Calculated properties

When hexagonal Mn3N (manganese nitride) (P6322) is calculated with r2SCAN+rVV10, the conventional cell volume (Z = 2) is 92.80 Å³.
We ran DFT-r2SCAN on Ag4TeSe5 (I4/m) and found that its unit-cell volume is 437.6 Å³ and its number of atoms in the cell is 20.
When CuAlSiO4 (Imma) is calculated with mBEEF, the unit cell volume is 257.7 Å³ and the number of atoms in the cell is 28.
We ran rVV10 on C18H18Br2N2O2 (P-1) and found that its conventional cell volume is 420.2 Å³ and its number of formula units Z is 1.
We ran DFT (LDA) on trigonal Zn5HgTe6 (zinc mercury telluride) (P3m1) and found that its volume of the unit cell (12 atoms) is 332.6 Å³.
We ran r2SCAN+rVV10 on monoclinic (NF3)(CF4) (Cm) and found that its unit cell volume is 232.9 Å³ and its number of formula units Z is 2.
We ran PET-MAD-S 1.6 (machine-learned potential) on orthorhombic SnSi2 (tin silicide) (Imm2) and found that its conventional cell volume (Z = 4) is 296.0 Å³.
When SrZnBiF (P4/nmm) is calculated with DFT-r2SCAN, the conventional cell volume is 182.2 Å³, the number of atoms in the cell is 8 and the volume per atom is 22.77 Å³.
We ran DFT-PBE on trigonal ScCu2GaO4 (scandium copper gallium oxide) (P-3m1) and found that its volume of the unit cell is 97.79 Å³ and its number of atoms in the cell is 8.
We ran r2SCAN+rVV10 on monoclinic Sr6BiSb2P (P21/c) and found that its unit cell volume is 780.4 Å³, its number of formula units Z is 2 and its volume per atom is 39.02 Å³.
We ran mBEEF on orthorhombic Mg2CdPd3Zn2 intermetallic (Immm) and found that its cell volume V (Z = 2) is 247.5 Å³ and its volume per atom is 15.47 Å³.
When orthorhombic Sc7Ir2S2 (scandium iridium sulfide) (Imm2) is calculated with r2SCAN+rVV10, the cell volume is 421.3 Å³, the number of formula units Z is 2 and the volume per atom is 19.15 Å³.
We ran PET-OMat-S (machine-learned potential) on trigonal Ru2Ni intermetallic (P-3m1) and found that its conventional cell volume (3 atoms) is 39.00 Å³ and its volume per atom is 13.00 Å³.
We ran DFT-r2SCAN on Mg2WRe2O12 (Pbcn) and found that its cell volume (Z = 4) is 1162 Å³.
When trigonal Mg2CdZnTe4 (magnesium cadmium zinc telluride) (P3m1) is calculated with SCAN+rVV10, the volume of the unit cell is 258.5 Å³ and the number of formula units Z is 1.
When monoclinic CuCoO(PO4) (C2/c) is calculated with r2SCANh, the cell volume (Z = 4) is 342.7 Å³.